Simulation summary

Compound, Symmetry, System, Method, Remark, Result
Li7NbO6, R3, "Nb antisite on the Li site (NbLi), on the 3a site, fractional coordinates 0, 0, 0", DD-RSH-CAM, "The perfect crystal gains by a distortion that a defect or a carrier set off in another calculation, so it is probably unstable at 0 K, and these numbers are for the undistorted form", transition level above valence band (+4/+3) 3.32 eV; transition level below conduction band (+4/+3) 3.95 eV; transition level above valence band (-1/-2) 6.82 eV; transition level below conduction band (-1/-2) 0.45 eV
SrLaAsSe, R3m, Se antisite on the As site (SeAs), HSE06 hybrid DFT, -, transition level above valence band (+1/0) 1.35 eV; transition level below conduction band (+1/0) 0.02 eV
Ba2LaAg5S6, C2/m, substitutional K impurity at the Ba site (KBa), HSE06 hybrid DFT, -, transition level above valence band (0/-1) 0.06 eV; transition level below conduction band (0/-1) 2.19 eV
Rh2O3(II)-type Ga2O3, -, Ga interstitial (Ga_{i}), r2SCAN with HSE06 band edges, further charges may be stable, transition level above valence band (+3/+1) 3.68 eV; transition level below conduction band (+3/+1) 0.62 eV
monoclinic HfO2, P21/c, H in an interstitial position next to a substitutional C impurity at the O site (H_{i}–C_{O}), r2SCAN meta-GGA, -, transition level above valence band (+3/+1) 1.72 eV; transition level above valence band (+1/-1) 2.07 eV; transition level above valence band (-1/-3) 4.29 eV
Ba5Se4S, Immm, "substitutional Pr impurity at the Ba site (PrBa), on the 2a site, fractional coordinates 0, 0, 0", HSE06 hybrid DFT, 4f levels left out, transition level above valence band (+1/0) 2.80 eV; transition level below conduction band (+1/0) 0.04 eV
NaPr(SeO4)2, P-1, "substitutional N impurity at the O site (NO), 2i position, fractional coordinates 0.27, 0.8, 0.98", r2SCAN with HSE06 band edges, further charges may be stable; 4f levels left out, transition level above valence band (+1/0) 2.97 eV; transition level below conduction band (+1/0) 2.81 eV; transition level above valence band (0/-1) 3.71 eV; transition level below conduction band (0/-1) 2.07 eV
Hg3Se2Cl2, I213, Cl antisite on the Se site (ClSe), HSE06 hybrid DFT, -, transition level above valence band (+1/-1) 2.26 eV; transition level below conduction band (+1/-1) 0.63 eV
BiPO4, P21/m, "O vacancy, site 4f at 0.17 0.58 0.21", r2SCAN with HSE06 band edges, further charges may be stable, transition level above valence band (+2/0) 2.71 eV; transition level below conduction band (+2/0) 2.58 eV
Ag2ZnIn2S5, Cm, "substitutional Mg impurity at the In site (MgIn), on the 2a site, fractional coordinates 0.81, 0, 0.8", r2SCAN with HSE06 band edges, -, transition level above valence band (0/-1) 0.11 eV; transition level below conduction band (0/-1) 1.13 eV
AgCuCdSiS4, I-4, Si-site vacancy (VSi), HSE06 hybrid DFT, -, transition level above valence band (-3/-4) 2.10 eV; transition level below conduction band (-3/-4) 0.01 eV
reidite (ZrSiO4), -, substitutional F impurity at the O site (FO), HSE06 hybrid DFT, further charges may be stable, transition level above valence band (+1/0) 5.21 eV; transition level below conduction band (+1/0) 0.77 eV
Be2Ge2AsP3, C2, substitutional Al impurity at the Ge site (AlGe), HSE06 hybrid DFT, -, transition level above valence band (0/-1) 0.04 eV; transition level below conduction band (0/-1) 1.45 eV
2H-AlN, -, substitutional Mg impurity at the Al site next to a substitutional C impurity at the N site (MgAl–CN), HSE06 hybrid DFT, C_N–Mg_Al(+4) can rearrange into a lower defect; C_N–Mg_Al(+4) may not be converged, transition level above valence band (+4/0) 0.86 eV; transition level below conduction band (+4/0) 4.74 eV
monoclinic ZrO2, P21/c, substitutional Nb impurity at the Zr site next to a substitutional La impurity at the Zr site (NbZr–LaZr), PBE0, -, transition level above valence band (+1/0) 1.02 eV; transition level above valence band (0/-1) 4.38 eV; transition level above valence band (-1/-2) 5.01 eV
pyrochlore Lu2Sn2O7, -, substitutional Al impurity at the Sn site (AlSn), r2SCAN with HSE06 band edges, further charges may be stable, transition level above valence band (0/-1) 0.96 eV; transition level below conduction band (0/-1) 3.46 eV